With HSE06, we obtain for B8 MgTe a calculated band gap of 1.5 eV. When MgTe (phase not stated) is measured, the band gap is 3.6 eV.

With r2SCAN, we obtain for NaScAs2O7 [C2] (no spin) a calculated band gap of 4.6 eV.

With LDA (VWN), we obtain for ordered NiGa0.5Al0.5 [P4/mmm, tetragonal] a calculated band gap of 0.0 eV.

With DD-RSH-CAM with spin-orbit coupling, we obtain for CdClS2Sb [Pnma, orthorhombic] a calculated band gap of 2.6 eV.

Calculations on BaBeGe2Te6 [P1] with HSE06 yield a calculated band gap of 1.2 eV.

Calculations on Ac3SnC [Pm-3m] with r²SCAN+rVV10 yield a calculated band gap of 0.0 eV.

Calculations on wurtzite GaN with GW (G₀W₀@PBE) yield a calculated band gap of 2.9 eV. Experimentally, GaN (P63mc) has a band gap of 3.3 eV (0 K, direct).

With r²SCAN+rVV10, we obtain for LiMgP3Zn3 [Cm, monoclinic] a calculated band gap of 1.5 eV.